MnTeI (space group Pmmn) was studied in r2SCAN+rVV10, where its plasma energy ħω_p equals 2.86 eV, its vF,rms equals 4.29 ×10⁵ m/s, its electrical resistivity times electron MFP equals 28.3 ×10⁻¹⁶ Ω m², its lowest Drude plasma frequency equals 2.45 eV, its Drude plasma energy (maximum over directions) equals 3.42 eV and its best-axis ρλ equals 23.5 ×10⁻¹⁶ Ω m².
Within r2SCAN, TiPt₆Zn₅ (space group C2/m, #12) is found to have a plasma energy ħω_p of 4.23 eV, a vF,rms of 6.32 ×10⁵ m/s, an electrical resistivity times electron MFP of 18.8 ×10⁻¹⁶ Ω m², a lowest Drude plasma frequency of 3.41 eV, a Drude plasma energy (maximum over directions) of 5.45 eV and a best-axis ρλ of 12.8 ×10⁻¹⁶ Ω m².